We ran DFT-r2SCAN on Li1 Mg1 P1 Pd1 in F-43m and found that its mass per unit volume is 4.75 g/cc, its E_hull (compound itself excluded from the hull) is 290 meV atom⁻¹, its cohesive energy (E_coh) is 3.19 eV atom⁻¹ and its D(EF) is 0.31 per eV per atom.
We ran r²SCAN+U on Co2 Cs2 O5 in Cmcm and found that its mass per unit volume is 3.87 g/cc and its E_hull (compound itself excluded from the hull) is 103 meV atom⁻¹.
When Cl5 Nb1 O1 Rb2 in I4mm is calculated with DFT-r2SCAN, the formation energy is -2.10 eV atom⁻¹.
When Hf2N2ICl in P21/m is calculated with r²SCAN+D4, the mass per unit volume is 6.74 g/cc and the E_hull (compound itself excluded from the hull) is 25 meV atom⁻¹.